DFT results

| Formula | Symmetry | System | Theory | Seebeck coefficient at 900 K (doping 1e+18 per cm³) [μV/K] | Seebeck coefficient at 900 K (doping 1e+19 per cm³) [μV/K] | Seebeck coefficient at 900 K (doping 1e+20 per cm³) [μV/K] | Seebeck coefficient at 900 K (doping 1e+21 per cm³) [μV/K] |
|---|---|---|---|---|---|---|---|
| Ag3TaSe2S2 | Cmm2 | electrons | r²SCAN + SOC | -742 | -543 | -345 | -147 |